At the PBEsol level, Vac_S× (next to 4 Mg) in rhombohedral MgCdS2 (magnesium cadmium sulfide) [R3m] (32-atom supercell, referenced to the pure elements) shows an energy of formation of 4.28 eV.

According to HSE06, Vac_S× (3-fold site) in monoclinic Tl2ZrS3 (thallium zirconium sulfide) [P21/m] (24-atom supercell, referenced to the pure elements) (remark: doubtful: it includes the strain energy of another functional's geometry) has an energy of formation of 3.70 eV.